Within SevenNet-l3i5 (machine-learned potential), Ti2NbZn (Cmmm) is found to have a unit cell volume of 134.3 Å³ and a number of atoms in the cell of 8. Within DFT-PBEsol, GaInN₂ (P3m1) is found to have a unit cell volume of 53.68 Å³, a number of formula units Z of 1 and a volume per atom of 13.42 Å³. AgRbSe (P4/nmm) was studied in PET-OMat-S (machine-learned potential), where its unit cell volume (Z = 2) equals 174.5 Å³. Within DFT-r2SCAN, ZrTe (I4₁md) is found to have a cell volume V (Z = 4) of 194.6 Å³ and a volume per atom of 24.33 Å³. Within DFT-r2SCAN, Al₂Ga₂BP₅ (R3m) is found to have a cell volume (hexagonal axes, 30 atoms) of 560.1 Å³ and a volume per atom of 18.67 Å³. Within r2SCAN+rVV10, Hg₃BeSe₂Te₂ (Pmm2) is found to have a unit-cell volume of 227.4 Å³ and a number of formula units Z of 1. Within DFT-r2SCAN, RuHf₃ (Immm) is found to have a unit cell volume of 155.5 Å³ and a number of formula units Z of 2. Within PET-OMAD-S (machine-learned potential), Ga₂In₃AsN₆ (P3m1) is found to have a volume of the conventional unit cell of 166.8 Å³ and a number of atoms in the cell of 12. Within PET-MAD-S 1.6 (machine-learned potential), Ti2As (Pnma) is found to have a conventional cell volume (Z = 4) of 192.3 Å³ and a volume per atom of 16.02 Å³. TaS (R-3m) was studied in DFT-r2SCAN, where its cell volume V (hexagonal axes) equals 237.2 Å³, its number of formula units Z equals 6 and its volume per atom equals 19.77 Å³. Within DFT-r2SCAN, GaMn₄Ti₃H (P4/mmm) is found to have a cell volume V of 238.5 Å³, a number of formula units Z of 2 and a volume per atom of 13.25 Å³. AgMoSi₂ (P2₁/m) was studied in DFT-r2SCAN, where its cell volume V equals 119.0 Å³ and its number of formula units Z equals 2. RbNiWCl6 (Pmma) was studied in r2SCAN+U+rVV10, where its unit cell volume (18 atoms) equals 512.8 Å³ and its volume per atom equals 28.49 Å³. Within DFT-PBE, RhSi (P21/c) is found to have a unit cell volume (8 atoms) of 108.7 Å³ and a volume per atom of 13.59 Å³. Ca₃BO₃As (P6₃/mmc) was studied in r2SCAN+rVV10, where its volume of the unit cell (16 atoms) equals 267.0 Å³ and its volume per atom equals 16.69 Å³. Sm4InSe2 (Cmcm) was studied in r2SCAN+rVV10, where its volume of the unit cell (28 atoms) equals 801.1 Å³ and its volume per atom equals 28.61 Å³.